First-principles data

Crystal & Symmetry & Case & Method & Remark & Result & measured \\
\hline
Mg$_3$HfNi$_4$(110) surface & P4/mmm, no. 123 & 10.9 Å film & GAM & doubtful: it includes the strain energy of another functional's geometry & surface energy per unit area 1.6 J/m^2 & - \\
IrF$_3$(10$\bar{1}$4) with a RbBr(100) overlayer, fit 2 & - & - & r2SCAN+rVV10 & - & ideal work of separation 1.15 J/m^2; shortest interatomic distance across the interface 2.45 Å; interfacial dipole energy -3.48 eV & - \\
spinel HgAl$_2$S$_4$ & - & - & r2SCAN+rVV10 & - & maximum directional lattice thermal conductivity at 300 K from the Boltzmann transport equation with r2SCAN 3.84 W/m-K & - \\
Ti2Zn & Cmcm & - & DFT-r2SCAN & - & imaginary dielectric function ε$_2$ (interband only) at 3 eV 12; imaginary dielectric function ε$_2$ (interband only) at 5 eV 5.5 & - \\
Ba$_3$Se$_2$Po & P$\bar{3}$m1, no. 164 & neutral barium vacancy (VBa) (next to 6 Se), 24-atom cell, from the pure elements & optB88-vdW & doubtful: it includes the strain energy of another functional's geometry & formation enthalpy 6.2 eV & - \\
Pmc21 AlGaN2(010) on Im-3m W(100) & - & - & r2SCAN+rVV10 & this method missed its lab check & bulk static ε$_r$ of the film material along the surface normal 8.62; bulk ε$_∞$,zz of the film material (z along the film normal) 4.74 & - \\
TaTi3C2Ge2 & Pmm2 & +1.6% uniaxial strain along [001], other dimensions held & DFT-r2SCAN & - & strain energy per atom 3.017 meV per atom; applied uniaxial stress (σ > 0 for tension) 4.381 GPa & - \\
Ba$_2$Sr(PO$_4$)$_2$ & R$\bar{3}$m, no. 166 & p-type carriers & HSE06+SOC & - & peak relaxation-time-normalized power factor at 300 K 13 ×10¹⁰ W/(m K² s); peak relaxation-time-normalized power factor at 600 K 22 ×10¹⁰ W/(m K² s); peak relaxation-time-normalized power factor at 900 K 23 ×10¹⁰ W/(m K² s) & - \\
zircon-type LuPO$_4$ & - & - & DD-RSH-CAM+SOC & - & computed E$_g$^dir 10.21 eV & band gap = 8.27 eV (approximate value) \\
LaTaIr$_2$Al & I$\bar{4}$m2, no. 119 & - & DFT-r2SCAN & - & magnitude of e²qQ/h at the Ta site 789 MHz; highest pure quadrupole resonance frequency of tantalum 169 MHz; electric field gradient V$_{zz}$ at Al 0.52 ×10²¹ V/m²; asymmetry parameter of the electric field gradient at Al 0.00; magnitude of e²qQ/h at the Al site 1.86 MHz; highest pure quadrupole resonance frequency of aluminum 0.558 MHz & - \\
Mg$_4$ZnTe$_5$ & R3m, no. 160 & - & PET-OMAD-S (machine-learned potential) & - & VRH shear modulus G 11.05 GPa; E$_{Hill}$ 30.10 GPa; elastic stiffness c11 53.14 GPa; elastic stiffness c12 28.49 GPa; elastic stiffness c13 24.91 GPa; elastic stiffness c33 64.74 GPa & - \\
Sr6AsN & C2/m & -3% uniaxial strain along [100], other dimensions held & CHGNet 0.3.0 (machine-learned potential) & without LO-TO splitting & maximum zone-center phonon frequency (no LO-TO splitting) 219 1/cm & - \\
Ho$_2$CuGe$_4$O$_{12}$ & P$\bar{1}$, no. 2 & - & DFT-r2SCAN & - & phonon cutoff frequency 906 1/cm; highest zone-centre LO frequency 901 1/cm; mean vibrational frequency 386 1/cm; Θ$_D$ from the first moment of the phonon DOS 741 K; largest gap in the vibrational density of states (VDOS) 156 1/cm; zero-point vibrational energy 71.8 meV per atom & - \\
Sr$_2$SF$_2$ & I4/mmm, no. 139 & - & SevenNet-l3i5+D3(BJ) (machine-learned potential) & - & VRH shear modulus G 21.18 GPa; E$_{Hill}$ 56.70 GPa; elastic stiffness c11 118.2 GPa; elastic stiffness c12 24.03 GPa; elastic stiffness c13 29.76 GPa; elastic stiffness c33 123.0 GPa & - \\
Ca$_3$Mg$_6$Ge$_2$Si$_3$(10$\bar{1}$3) surface & P6$_3$/m, no. 176 & - & DFT-r2SCAN & may be polar & surface energy per unit area 1.0 J/m^2 & - \\
BaSrGeSi$_3$(210) surface & Pnma, no. 62 & - & DFT-r2SCAN & - & surface energy per unit area 0.5 J/m^2 & - \\
KLi3TiO4 & P-1 & - & r2SCAN shifted to the HSE06 gap & - & long-wavelength limit of the optical refractive index n$_∞$ 1.75; ε$_∞$ 3.06; refractive index at 589 nm 1.77; zero-frequency electronic birefringence Δn(0) 0.009; birefringence at a wavelength of 589 nm 0.009; Abbe number V$_d$ 41 & - \\
C$_{14}$H$_{18}$N$_4$O$_4$S$_2$ & P$\bar{1}$, no. 2 & - & r2SCAN+rVV10 & - & electron effective mass at 5° from the a axis 2.8 m0; effective mass of electrons (9° from the normal to the a–c plane) 16 m0 & - \\
Cu$_6$Al$_2$B & Fm$\bar{3}$m, no. 225 & - & DFT-HSE06 & - & computed E$_{gap}$ 0.0 eV & - \\
Ti$_3$RuO$_8$(001) surface & Immm, no. 71 & terminated by 2 O over Ti$_3$RuO$_4$ & DFT-r2SCAN & - & average surface stress (f$_{xx}$ + f$_{yy}$)/2 (positive in tension) 1.6 N/m & - \\
CmSeBr & P2$_1$/c, no. 14 & - & DFT-HSE06 & - & computed E$_{gap}$ 3.1 eV & - \\
CaMg$_3$La$_2$Pt$_4$ & C222, no. 21 & - & N12 & - & formation energy -0.7 eV/atom & - \\
CuIn$_3$ & Pm$\bar{3}$m, no. 221 & - & WC & - & density of states within about 0.2 eV of the Fermi energy 0.436 states/eV per atom; mean Fermi speed 12.94 10⁵ m/s & - \\
Ba3Ca2Si2N6 & C2/c & - & DFT-r2SCAN & - & √⟨u²⟩ per Cartesian component for Ba at 0 K 0.038 Å; √⟨u²⟩ per Cartesian component for Ca at 0 K 0.048 Å; √⟨u²⟩ per Cartesian component for Si at 0 K 0.042 Å; √⟨u²⟩ per Cartesian component for N at 0 K 0.060 Å & - \\